At the r²SCAN+rVV10 level, orthorhombic HfGeS3 (Pnma) shows a unit-cell volume (Z = 4) of 459.8 Å³. At the GGA-PBE level, hexagonal ZrHfN2 (P-6m2) shows a conventional cell volume of 47.64 Å³ and a number of formula units Z of 1. According to r²SCAN, NiAs-type TiAs has a cell volume of 70.52 Å³, a number of atoms in the cell of 4 and a volume per atom of 17.63 Å³. At the r²SCAN level, tetragonal SnMgAg2S4 (P-42m) shows a unit-cell volume (Z = 1) of 190.9 Å³ and a volume per atom of 23.86 Å³. At the r²SCAN+rVV10 level, rock-salt NbC shows a cell volume (Z = 4) of 89.60 Å³ and a volume per atom of 11.20 Å³. At the PET-OMat-S (machine-learned potential) level, Lu4ScCd5 (P4/mmm) shows a volume of the unit cell (10 atoms) of 242.5 Å³. At the PET-OMat-S (machine-learned potential) level, monoclinic Zr8C3N2 (C2/m) shows a volume of the conventional unit cell of 406.6 Å³, a number of atoms in the cell of 26 and a volume per atom of 15.64 Å³. At the r²SCAN level, orthorhombic OsW3B2 (Fmm2) shows a unit cell volume of 287.3 Å³ and a number of atoms in the cell of 24. At the PET-OMAD-S (machine-learned potential) level, NaCl-type YS shows a unit-cell volume of 162.5 Å³, a number of atoms in the cell of 8 and a volume per atom of 20.32 Å³. According to rev-vdW-DF2, rhombohedral YHBrI (R3m) has a unit cell volume (hexagonal axes, 12 atoms) of 289.5 Å³. According to r²SCAN, orthorhombic SnGaInCa (Pmmm) has a volume of the conventional unit cell of 96.92 Å³ and a number of atoms in the cell of 4. According to PET-OMat-S (machine-learned potential), orthorhombic AgRu (Cmmm) has a conventional cell volume (Z = 2) of 63.46 Å³ and a volume per atom of 15.86 Å³. At the HSE level, trigonal Zr6Ge2N (P-31m) shows a unit cell volume of 182.9 Å³ and a number of atoms in the cell of 9. At the GGA-PBEsol level, orthorhombic CdGePAs (I212121) shows a conventional cell volume of 375.6 Å³ and a number of formula units Z of 4. At the r²SCAN level, orthorhombic Ni5CeSi2 (Immm) shows a volume of the conventional unit cell (Z = 2) of 215.7 Å³. According to PBEsol+D3, InGa2Al3P6 (P-4m2) has a cell volume V (Z = 1) of 251.6 Å³ and a volume per atom of 20.97 Å³.